DFT results

Task: estimate the DFT-r2SCAN result for Ir12 Si7 Sr2 in P-3.
Answer: Ir 5d orbital occupancy per atom 8.1, centroid of the occupied Ir 5d PDOS (E_F = 0) -3.10 eV, Si 3p orbital occupancy per atom 2.8 and centroid of the occupied Si 3p PDOS (E_F = 0) -4.59 eV

Task: estimate the DFT-r2SCAN result for Ca1 F12 Nb2 in C2 (remark: signs depend on the cell's orientation).
Answer: SHG tensor component d22 -0.11 pm/V, SHG tensor component d16 0.10 pm/V, SHG tensor component d23 0.00 pm/V and SHG tensor component d14 0.00 pm/V

Task: estimate the r2SCAN+U+rVV10 result for Br2 Cr1 F2 in Cmmm.
Answer: V/N 20 Å3/atom

Q: What does r2SCAN+rVV10 give for Bi12 La1 Ni4 in Im-3?
A: The bulk modulus B is 72 GPa.

Task: estimate the PET-OMat-S (machine-learned potential) result for Co2 Ge3 O8 in C2/m.
Answer: V/N 11 Å3/atom

Q: What does DFT-r2SCAN give for Nb2 Rh9 Zn1 in P4/mmm?
A: The unscreened Drude plasma energy is 5.02 eV, the lowest bare plasma energy over all polarisations is 4.10 eV, the position of the lowest plasmon resonance is 9.96 eV, the −ε_1/ε_2 at 633 nm is 0.06, the total solar absorptance of an opaque surface is 32 % and the visible light transmittance of a 10 nm film is 11 %.

Task: estimate the r2SCAN+U+rVV10 result for (NH4)2Ni(H2P2O7)2·2H2O in P-1.
Answer: net magnetization 0.1 μB/atom

Experiment gives MoO3 (Pnma) at ambient pressure a band gap of 2.9 eV (crystalline).
Q: What does DFT-PBEsol give for beta′-molybdenum trioxide (external pressure of 1.5 GPa)?
A: The calculated energy band gap is 1.6 eV.

Q: What does DFT-r2SCAN give for La4Ga3 in R-3?
A: The second-order elastic constant C11 is 75.6 GPa, the second-order elastic constant C12 is 36.0 GPa, the second-order elastic constant C13 is 37.3 GPa, the second-order elastic constant C33 is 38.7 GPa, the second-order elastic constant C44 is 11.2 GPa and the second-order elastic constant C14 is -4.9 GPa.

Task: estimate the r2SCAN+U result for Cl2 O1 U1 in Pbam.
Answer: average net Bader charge per U atom 2.58 e, average net Bader charge per O atom -1.24 e and average net Bader charge per Cl atom -0.67 e

Task: estimate the DFT-r2SCAN result for Ca1 Cu1 P2 Pd1 in I-4m2.
Answer: N(E_F) 0.20 per eV per atom

Q: What does r2SCAN+rVV10 give for Sb4 Y3 Zr1 in Cmmm?
A: The reflectance (λ = 450 nm) is 38 %, the reflectance (λ = 550 nm) is 43 %, the reflectance (λ = 633 nm) is 41 % and the reflectance (λ = 650 nm) is 41 %.

Task: estimate the r2SCAN+U+rVV10 result for Br12 K1 Mn5 in C2/m.
Answer: K-site V_zz 0.37 ×10²¹ V/m², quadrupole asymmetry parameter for potassium 0.06, modulus of the potassium nuclear quadrupole coupling e²Qq/h 0.540 MHz and highest K NQR frequency 0.270 MHz

Q: What does DFT-r2SCAN give for Al1 Co1 Rh1 Zr1 in F-43m?
A: The net magnetization is 0.0 μB/atom.

Task: estimate the DFT-r2SCAN result for Mg1 Rh1 Sn4 in I4/mcm.
Answer: V/N 22 Å3/atom

Task: estimate the DFT-r2SCAN result for Rh1 S1 Zr3 in Cmcm.
Answer: optical dielectric constant (real part, 633 nm) -1.6 and imaginary part of the dielectric constant at a wavelength of 633 nm 21

Task: estimate the r2SCAN+rVV10 result for amorphous Sb51Si13Te36 (remark: a learned potential made the glass).
Answer: density 5.55 g/cc

As measured, Co2As (phase not stated) has a formation enthalpy of -13.5 kcal/mol (298 K).
Task: estimate the DFT-HSE06 result for dicobalt arsenide (Co2As) in I4/mmm.
Answer: ΔH_f 0.2 eV/atom

Q: What does DFT-HSE06 give for manganese on the zirconium site (Mn(Zr)) in ordered Zr0.75Ti0.25O2 in I-42m (Wyckoff position 4d (0, 0.5, 0.25))?
A: The (−/2−) defect level above the top of the valence band is 2.51 eV and the (−/2−) defect level below the bottom of the conduction band is 2.62 eV.

Q: What does DFT-r2SCAN give for Ag1 La1 Mg1 in P-62m?
A: The second-order elastic constant C11 is 63.7 GPa, the second-order elastic constant C12 is 35.7 GPa, the second-order elastic constant C13 is 48.0 GPa, the second-order elastic constant C33 is 61.4 GPa and the second-order elastic constant C44 is 21.7 GPa.

Task: estimate the r2SCAN shifted to the HSE06 gap result for Ir1 Sb1 Te1 in P21/c.
Answer: refractive index n for 589 nm light polarised at 51° to the c axis 4.90, n(589 nm) at 36° from the a axis 5.23 and RI at 589 nm (along b) 5.21

Task: estimate the DFT-r2SCAN result for Au3 Lu1 in Pmmn.
Answer: second-order elastic constant C11 187 GPa, second-order elastic constant C12 93.7 GPa, second-order elastic constant C13 93.2 GPa, second-order elastic constant C22 146 GPa, second-order elastic constant C23 112 GPa and second-order elastic constant C33 207 GPa

Experiment gives In3 La1 (Pm-3m) a Debye temperature of 168.5 K (calorimetric, from lattice specific heat above 20 K).
Q: What does rVV10 give for In3 La1 in Pm-3m?
A: The longitudinal wave velocity v_l is 3.42 km/s, the transverse acoustic velocity is 1.89 km/s and the Θ_D is 206 K.

Q: What does DFT (LDA) give for a neutral aluminum-on-gallium antisite (Al(Ga)) (site 2 of 6) in Al1 Ga6 N3 P4 in R3m (42 atoms per supercell, pure elements as reference) (remark: doubtful: it includes the strain energy of another functional's geometry)?
A: The energy of formation is -0.3 eV.

Q: What does r2SCAN+U give for Br8 In1 Na2 Pu1 in P2/m?
A: The abs(m_spin) on Pu (SOC) is 4.63 Bohr magnetons.

Task: estimate the HSE06+D3(BJ) result for Ge3 S2 Se6 Sn1 in Pm.
Answer: V/N 22 Å3/atom

Task: estimate the HSE06+D3 result for Ag2 Hg1 Sn1 Te4 in I-42m.
Answer: calculated smallest direct gap 0.38 eV, density 6.75 g/cc and decomposition energy (negative if stable) 47 meV/atom

Task: estimate the r2SCAN+rVV10 result for Sr(OH)Cl·4H2O in P-1.
Answer: hole effective mass m_h* at 6° from [001] 6.2 m_0, hole mass along an axis tilted 17° from [110] 22 m_0 and hole mass along an axis tilted 7° from [1−10] 46 m_0

Q: What does r2SCAN+U shifted to the HSE06 gap give for CoMoF6 in R-3?
A: The n_⊥c (λ = 589 nm) is 1.67 and the refractive index at 589 nm for light polarized along c is 1.68.

Q: What does r2SCAN+U give for Cu5FeSc4Ga2O13 in P-6m2?
A: The density is 4.97 g/cc and the decomposition energy (negative if stable) is 47 meV/atom.

Task: estimate the DFT-r2SCAN result for the (100) surface of Y3Si in Pnma (ending in 2 Y over Si).
Answer: surface formation energy 1.3 J/m2

Task: estimate the DFT-r2SCAN result for FePt3Ga in C2/c.
Answer: Fe-site V_zz -1.65 ×10²¹ V/m², Ga-site V_zz -2.47 ×10²¹ V/m², quadrupole asymmetry parameter for gallium 0.80, modulus of the gallium nuclear quadrupole coupling e²Qq/h 10.2 MHz and highest Ga NQR frequency 5.63 MHz